Calculated properties

Compound; Space group; Method; Result
Np5PS4; I4/m, tetragonal; r²SCAN; states at Fermi level with spin-orbit coupling 0.61 per eV per atom
Hf3C2O; C2/m, monoclinic; r²SCAN; "states at Fermi level with spin-orbit coupling 0.24 per eV per atom; cohesive energy with spin-orbit coupling 7.69 eV/atom"
Ga3Bi intermetallic; Pm-3m, cubic; r²SCAN; states at Fermi level with spin-orbit coupling 0.46 per eV per atom
PdI4Br; Amm2, orthorhombic; r2SCAN+rVV10; states at Fermi level with spin-orbit coupling 0.65 per eV per atom
rubidium mercury fluoride (RbHg2F8); C2/m, monoclinic; r2SCAN+rVV10; states at Fermi level with spin-orbit coupling 0.78 per eV per atom
yttrium gold gallium germanide (Y3AuGa3Ge2); P-62m, hexagonal; r²SCAN; states at Fermi level with spin-orbit coupling 0.48 per eV per atom
Hf2Zn intermetallic; I4/mmm, tetragonal; r²SCAN; "states at Fermi level with spin-orbit coupling 0.68 per eV per atom; cohesive energy with spin-orbit coupling 4.71 eV/atom"
LaAu4In3 intermetallic; R-3m, rhombohedral; r²SCAN; states at Fermi level with spin-orbit coupling 0.41 per eV per atom